Simulation summary

Task: estimate the SevenNet-l3i5 (machine-learned potential) result for Ge substituting for Si (GeSi) (next to 3 Co and 1 Ni) in Hf₂CoNiSi₂ (space group R3m) (1 in 8).
Answer: substitution energy 0.38 eV

Task: estimate the r2SCAN+rVV10 result for Cr₉Te (space group P4/mmm) (remark: the magnetic order is undecided).
Answer: max. atomic moment 3.29 μB, saturation magnetization 0.32 T and unsigned degree of spin polarisation at EF 14 %

Q: What does DFT-r2SCAN give for the 119Sn Mössbauer effect in BaCuSn₃ (space group I4mm)?
A: The site-averaged isomer shift δIS (CaSnO₃ or SnO₂ reference) is 2.26 mm/s.

Task: estimate the r2SCAN+rVV10 result for Cs₃Sc₃ZrS₈ (space group R-3m).
Answer: mh* (ab plane) 0.50 m_0 and hole effective mass along c 21 m_0